Simulation summary

- Li1 Nb3 O8 (C2/c, monoclinic), n-type carriers: HSE06+SOC Seebeck coefficient S at T = 600 K and doping concentration 1e+18 cm⁻³ -693 uV/K, Seebeck coefficient S at T = 600 K and doping concentration 1e+19 cm⁻³ -495 uV/K, Seebeck coefficient S at T = 600 K and doping concentration 1e+20 cm⁻³ -298 uV/K, Seebeck coefficient S at T = 600 K and doping concentration 1e+21 cm⁻³ -114 uV/K
- calcium-ferrite-type CaGa2O4, n-type carriers: r2SCAN+SOC Seebeck coefficient S at T = 600 K and doping concentration 1e+18 cm⁻³ -439 uV/K, Seebeck coefficient S at T = 600 K and doping concentration 1e+19 cm⁻³ -246 uV/K, Seebeck coefficient S at T = 600 K and doping concentration 1e+20 cm⁻³ -89 uV/K
- Bi6 Ge1 Se10 (R-3m, rhombohedral), n-type carriers: r2SCAN+SOC (remark: The undoped crystal's own electrons and holes change the coefficient by 10 μV/K or more up to 10¹⁸ per cm³ at 300 K, up to 10¹⁹ at 600 K and up to 10¹⁹ at 900 K, and the second set's often at heavier doping and lower temperature too. Those values hang on the gap, and on giving electrons and holes the same relaxation time. r2SCAN usually makes a gap too narrow. HSE06 gives these bands a gap of 0.18 eV) Seebeck coefficient S at T = 600 K and doping concentration 1e+18 cm⁻³ -92 uV/K, Seebeck coefficient S at T = 600 K and doping concentration 1e+19 cm⁻³ -152 uV/K, Seebeck coefficient S at T = 600 K and doping concentration 1e+20 cm⁻³ -86 uV/K
- O4 Sr1 Y2 (Fd-3m, cubic), n-type carriers: HSE06+SOC Seebeck coefficient S at T = 600 K and doping concentration 1e+18 cm⁻³ -483 uV/K, Seebeck coefficient S at T = 600 K and doping concentration 1e+19 cm⁻³ -288 uV/K, Seebeck coefficient S at T = 600 K and doping concentration 1e+20 cm⁻³ -118 uV/K
- B2 RhGa, n-type carriers: r2SCAN+SOC (remark: The undoped crystal's own electrons and holes change the coefficient by 10 μV/K or more up to 10²¹ per cm³ at 300 K, up to 10²¹ at 600 K and up to 10²¹ at 900 K, and the second set's often at heavier doping and lower temperature too. Those values hang on the overlap, and on giving electrons and holes the same relaxation time. HSE06 gives these bands no gap) Seebeck coefficient S at T = 600 K and doping concentration 1e+18 cm⁻³ -9 uV/K, Seebeck coefficient S at T = 600 K and doping concentration 1e+19 cm⁻³ -9 uV/K, Seebeck coefficient S at T = 600 K and doping concentration 1e+20 cm⁻³ -9 uV/K, Seebeck coefficient S at T = 600 K and doping concentration 1e+21 cm⁻³ -10 uV/K
- Ir2 Se3 (R-3c, rhombohedral), p-type conduction: r2SCAN+SOC (remark: The undoped crystal's own electrons and holes change the coefficient by 10 μV/K or more up to 10¹⁸ per cm³ at 600 K and up to 10¹⁹ at 900 K, and the second set's often at heavier doping and lower temperature too. Those values hang on the gap, and on giving electrons and holes the same relaxation time. r2SCAN usually makes a gap too narrow. HSE06 gives these bands a gap of 1.07 eV) Seebeck coefficient S at T = 600 K and doping concentration 1e+18 cm⁻³ 394 uV/K, Seebeck coefficient S at T = 600 K and doping concentration 1e+19 cm⁻³ 408 uV/K, Seebeck coefficient S at T = 600 K and doping concentration 1e+20 cm⁻³ 256 uV/K, Seebeck coefficient S at T = 600 K and doping concentration 1e+21 cm⁻³ 131 uV/K
- S1 Se1 Sn3 Te1 (P21/m, monoclinic), n-type carriers: r2SCAN+SOC (remark: The undoped crystal's own electrons and holes change the coefficient by 10 μV/K or more up to 10¹⁸ per cm³ at 600 K and up to 10¹⁹ at 900 K, and the second set's often at heavier doping and lower temperature too. Those values hang on the gap, and on giving electrons and holes the same relaxation time. r2SCAN usually makes a gap too narrow. HSE06 gives these bands a gap of 0.54 eV) Seebeck coefficient S at T = 600 K and doping concentration 1e+18 cm⁻³ -268 uV/K, Seebeck coefficient S at T = 600 K and doping concentration 1e+19 cm⁻³ -237 uV/K, Seebeck coefficient S at T = 600 K and doping concentration 1e+20 cm⁻³ -93 uV/K
- TlC6OF5 (P-1), holes: HSE06+SOC (remark: The holes are so heavy that they may hop rather than move in bands, which the calculation assumes) Seebeck coefficient S at T = 600 K and doping concentration 1e+18 cm⁻³ 727 uV/K, Seebeck coefficient S at T = 600 K and doping concentration 1e+19 cm⁻³ 529 uV/K, Seebeck coefficient S at T = 600 K and doping concentration 1e+20 cm⁻³ 331 uV/K, Seebeck coefficient S at T = 600 K and doping concentration 1e+21 cm⁻³ 134 uV/K
- Ca1 Mg3 O12 Si4 (C2, monoclinic), p-type conduction: r2SCAN+SOC Seebeck coefficient S at T = 600 K and doping concentration 1e+18 cm⁻³ 812 uV/K, Seebeck coefficient S at T = 600 K and doping concentration 1e+19 cm⁻³ 614 uV/K, Seebeck coefficient S at T = 600 K and doping concentration 1e+20 cm⁻³ 416 uV/K, Seebeck coefficient S at T = 600 K and doping concentration 1e+21 cm⁻³ 218 uV/K
- B2 S4 Sr1 (P21/c, monoclinic), p-type conduction: HSE06+SOC Seebeck coefficient S at T = 600 K and doping concentration 1e+18 cm⁻³ 705 uV/K, Seebeck coefficient S at T = 600 K and doping concentration 1e+19 cm⁻³ 506 uV/K, Seebeck coefficient S at T = 600 K and doping concentration 1e+20 cm⁻³ 308 uV/K, Seebeck coefficient S at T = 600 K and doping concentration 1e+21 cm⁻³ 106 uV/K
- Cl1 La1 Te1 (P4/nmm, tetragonal), n-type carriers: HSE06+SOC Seebeck coefficient S at T = 600 K and doping concentration 1e+18 cm⁻³ -466 uV/K, Seebeck coefficient S at T = 600 K and doping concentration 1e+19 cm⁻³ -272 uV/K, Seebeck coefficient S at T = 600 K and doping concentration 1e+20 cm⁻³ -104 uV/K
- SrBr2·H2O (Pnma, orthorhombic), n-type carriers: r2SCAN+SOC Seebeck coefficient S at T = 600 K and doping concentration 1e+18 cm⁻³ -440 uV/K, Seebeck coefficient S at T = 600 K and doping concentration 1e+19 cm⁻³ -247 uV/K, Seebeck coefficient S at T = 600 K and doping concentration 1e+20 cm⁻³ -92 uV/K
- As2 Cu9 S12 Sb1 (I-42m, tetragonal), n-type carriers: r2SCAN+SOC (remark: The undoped crystal's own electrons and holes change the coefficient by 10 μV/K or more up to 10²⁰ per cm³ at 300 K, up to 10²⁰ at 600 K and up to 10²¹ at 900 K, and the second set's often at heavier doping and lower temperature too. Those values, of which some even have their sign reversed, hang on the overlap, and on giving electrons and holes the same relaxation time. r2SCAN can close a real gap. HSE06 gives these bands a gap of 0.62 eV) Seebeck coefficient S at T = 600 K and doping concentration 1e+18 cm⁻³ 32 uV/K, Seebeck coefficient S at T = 600 K and doping concentration 1e+19 cm⁻³ 28 uV/K, Seebeck coefficient S at T = 600 K and doping concentration 1e+20 cm⁻³ -11 uV/K, Seebeck coefficient S at T = 600 K and doping concentration 1e+21 cm⁻³ -66 uV/K
- Ag1 Ga1 S1 Se1 (I212121, orthorhombic), n-type carriers: HSE06+SOC Seebeck coefficient S at T = 600 K and doping concentration 1e+18 cm⁻³ -350 uV/K, Seebeck coefficient S at T = 600 K and doping concentration 1e+19 cm⁻³ -167 uV/K, Seebeck coefficient S at T = 600 K and doping concentration 1e+20 cm⁻³ -52 uV/K
- tetragonal SrTiO3, p-type conduction: r2SCAN+SOC Seebeck coefficient S at T = 600 K and doping concentration 1e+18 cm⁻³ 808 uV/K, Seebeck coefficient S at T = 600 K and doping concentration 1e+19 cm⁻³ 610 uV/K, Seebeck coefficient S at T = 600 K and doping concentration 1e+20 cm⁻³ 412 uV/K, Seebeck coefficient S at T = 600 K and doping concentration 1e+21 cm⁻³ 220 uV/K
- Ga2Se5 (C2/m), electrons: HSE06+SOC Seebeck coefficient S at T = 600 K and doping concentration 1e+18 cm⁻³ -504 uV/K, Seebeck coefficient S at T = 600 K and doping concentration 1e+19 cm⁻³ -310 uV/K, Seebeck coefficient S at T = 600 K and doping concentration 1e+20 cm⁻³ -147 uV/K, Seebeck coefficient S at T = 600 K and doping concentration 1e+21 cm⁻³ -45 uV/K
- zinc-blende BeSe, n-type carriers: HSE06+SOC Seebeck coefficient S at T = 600 K and doping concentration 1e+18 cm⁻³ -555 uV/K, Seebeck coefficient S at T = 600 K and doping concentration 1e+19 cm⁻³ -358 uV/K, Seebeck coefficient S at T = 600 K and doping concentration 1e+20 cm⁻³ -173 uV/K, Seebeck coefficient S at T = 600 K and doping concentration 1e+21 cm⁻³ -51 uV/K
- tetradymite-type Sb2Te2Se (R-3m, rhombohedral), n-type carriers: r2SCAN+SOC (remark: The undoped crystal's own electrons and holes change the coefficient by 10 μV/K or more up to 10¹⁸ per cm³ at 300 K, up to 10¹⁹ at 600 K and up to 10¹⁹ at 900 K, and the second set's often at heavier doping and lower temperature too. Those values, of which some even have their sign reversed, hang on the gap, and on giving electrons and holes the same relaxation time. r2SCAN usually makes a gap too narrow. HSE06 gives these bands a gap of 0.03 eV) Seebeck coefficient S at T = 600 K and doping concentration 1e+19 cm⁻³ -199 uV/K, Seebeck coefficient S at T = 600 K and doping concentration 1e+20 cm⁻³ -112 uV/K
- Bi1 Mg2 Sb1 Sr1 (P3m1, trigonal), p-type conduction: HSE06+SOC Seebeck coefficient S at T = 600 K and doping concentration 1e+18 cm⁻³ 474 uV/K, Seebeck coefficient S at T = 600 K and doping concentration 1e+19 cm⁻³ 285 uV/K, Seebeck coefficient S at T = 600 K and doping concentration 1e+20 cm⁻³ 130 uV/K
- As1 Au1 Na2 (Cmcm, orthorhombic), p-type conduction: r2SCAN+SOC (remark: The undoped crystal's own electrons and holes change the coefficient by 10 μV/K or more up to 10¹⁹ per cm³ at 600 K and up to 10¹⁹ at 900 K, and the second set's often at heavier doping and lower temperature too. Those values, of which some even have their sign reversed, hang on the gap, and on giving electrons and holes the same relaxation time. r2SCAN usually makes a gap too narrow. HSE06 gives these bands a gap of 0.69 eV) Seebeck coefficient S at T = 600 K and doping concentration 1e+18 cm⁻³ 191 uV/K, Seebeck coefficient S at T = 600 K and doping concentration 1e+19 cm⁻³ 415 uV/K, Seebeck coefficient S at T = 600 K and doping concentration 1e+20 cm⁻³ 232 uV/K, Seebeck coefficient S at T = 600 K and doping concentration 1e+21 cm⁻³ 66 uV/K
- ZnHfO3 (R-3c), electrons: HSE06+SOC Seebeck coefficient S at T = 600 K and doping concentration 1e+18 cm⁻³ -469 uV/K, Seebeck coefficient S at T = 600 K and doping concentration 1e+19 cm⁻³ -274 uV/K, Seebeck coefficient S at T = 600 K and doping concentration 1e+20 cm⁻³ -108 uV/K
- Cu1 La1 O8 W2 (P-1, triclinic), p-type conduction: HSE06+SOC Seebeck coefficient S at T = 600 K and doping concentration 1e+18 cm⁻³ 751 uV/K, Seebeck coefficient S at T = 600 K and doping concentration 1e+19 cm⁻³ 552 uV/K, Seebeck coefficient S at T = 600 K and doping concentration 1e+20 cm⁻³ 354 uV/K, Seebeck coefficient S at T = 600 K and doping concentration 1e+21 cm⁻³ 157 uV/K
- Ba1 F22 Sb2 Xe5 (Fmmm, orthorhombic), p-type conduction: r2SCAN+SOC (remark: The holes are so heavy that they may hop rather than move in bands, which the calculation assumes) Seebeck coefficient S at T = 600 K and doping concentration 1e+18 cm⁻³ 698 uV/K, Seebeck coefficient S at T = 600 K and doping concentration 1e+19 cm⁻³ 500 uV/K, Seebeck coefficient S at T = 600 K and doping concentration 1e+20 cm⁻³ 300 uV/K, Seebeck coefficient S at T = 600 K and doping concentration 1e+21 cm⁻³ 79 uV/K
- Ba1 Ge2 O7 Zr1 (C2, monoclinic), n-type carriers: r2SCAN+SOC Seebeck coefficient S at T = 600 K and doping concentration 1e+18 cm⁻³ -498 uV/K, Seebeck coefficient S at T = 600 K and doping concentration 1e+19 cm⁻³ -303 uV/K, Seebeck coefficient S at T = 600 K and doping concentration 1e+20 cm⁻³ -130 uV/K, Seebeck coefficient S at T = 600 K and doping concentration 1e+21 cm⁻³ -60 uV/K
- Ba1 F6 Ge1 (R-3m, rhombohedral), n-type carriers: r2SCAN+SOC Seebeck coefficient S at T = 600 K and doping concentration 1e+18 cm⁻³ -519 uV/K, Seebeck coefficient S at T = 600 K and doping concentration 1e+19 cm⁻³ -323 uV/K, Seebeck coefficient S at T = 600 K and doping concentration 1e+20 cm⁻³ -144 uV/K
- As1 Bi1 Se3 (P21/m, monoclinic), p-type conduction: HSE06+SOC Seebeck coefficient S at T = 600 K and doping concentration 1e+18 cm⁻³ 146 uV/K, Seebeck coefficient S at T = 600 K and doping concentration 1e+19 cm⁻³ 302 uV/K, Seebeck coefficient S at T = 600 K and doping concentration 1e+20 cm⁻³ 157 uV/K, Seebeck coefficient S at T = 600 K and doping concentration 1e+21 cm⁻³ 65 uV/K
- Ba1 F4 Ge1 O1 (Pbcm, orthorhombic), n-type carriers: HSE06+SOC Seebeck coefficient S at T = 600 K and doping concentration 1e+18 cm⁻³ -507 uV/K, Seebeck coefficient S at T = 600 K and doping concentration 1e+19 cm⁻³ -311 uV/K, Seebeck coefficient S at T = 600 K and doping concentration 1e+20 cm⁻³ -135 uV/K
- S4 Y2 Zn1 (Fd-3m, cubic), n-type carriers: HSE06+SOC Seebeck coefficient S at T = 600 K and doping concentration 1e+18 cm⁻³ -418 uV/K, Seebeck coefficient S at T = 600 K and doping concentration 1e+19 cm⁻³ -227 uV/K, Seebeck coefficient S at T = 600 K and doping concentration 1e+20 cm⁻³ -80 uV/K
- Be1 Hg2 Te3 (Cmc21, orthorhombic), n-type carriers: r2SCAN+SOC (remark: The undoped crystal's own electrons and holes change the coefficient by 10 μV/K or more up to 10¹⁸ per cm³ at 900 K, and the second set's often at heavier doping and lower temperature too. Those values hang on the gap, and on giving electrons and holes the same relaxation time. r2SCAN usually makes a gap too narrow. HSE06 gives these bands a gap of 0.93 eV) Seebeck coefficient S at T = 600 K and doping concentration 1e+18 cm⁻³ -279 uV/K, Seebeck coefficient S at T = 600 K and doping concentration 1e+19 cm⁻³ -142 uV/K, Seebeck coefficient S at T = 600 K and doping concentration 1e+20 cm⁻³ -96 uV/K
- Al1 O4 V1 (Cmcm, orthorhombic), p-type conduction: r2SCAN+SOC Seebeck coefficient S at T = 600 K and doping concentration 1e+18 cm⁻³ 703 uV/K, Seebeck coefficient S at T = 600 K and doping concentration 1e+19 cm⁻³ 505 uV/K, Seebeck coefficient S at T = 600 K and doping concentration 1e+20 cm⁻³ 311 uV/K, Seebeck coefficient S at T = 600 K and doping concentration 1e+21 cm⁻³ 144 uV/K
- As1 Cu1 O3 (R-3, rhombohedral), p-type conduction: r2SCAN+SOC (remark: The undoped crystal's own electrons and holes change the coefficient by 10 μV/K or more up to 10²¹ per cm³ at 300 K, up to 10²¹ at 600 K and up to 10²¹ at 900 K, and the second set's often at heavier doping and lower temperature too. Those values, of which some even have their sign reversed, hang on the overlap, and on giving electrons and holes the same relaxation time. r2SCAN can close a real gap. HSE06 gives these bands a gap of 0.80 eV; The holes are so heavy that they may hop rather than move in bands, which the calculation assumes) Seebeck coefficient S at T = 600 K and doping concentration 1e+18 cm⁻³ -60 uV/K, Seebeck coefficient S at T = 600 K and doping concentration 1e+19 cm⁻³ -60 uV/K, Seebeck coefficient S at T = 600 K and doping concentration 1e+20 cm⁻³ -60 uV/K, Seebeck coefficient S at T = 600 K and doping concentration 1e+21 cm⁻³ -46 uV/K
- K3 O8 Ta1 (I-42m, tetragonal), p-type conduction: r2SCAN+SOC (remark: The holes are so heavy that they may hop rather than move in bands, which the calculation assumes) Seebeck coefficient S at T = 600 K and doping concentration 1e+18 cm⁻³ 796 uV/K, Seebeck coefficient S at T = 600 K and doping concentration 1e+19 cm⁻³ 598 uV/K, Seebeck coefficient S at T = 600 K and doping concentration 1e+20 cm⁻³ 400 uV/K, Seebeck coefficient S at T = 600 K and doping concentration 1e+21 cm⁻³ 202 uV/K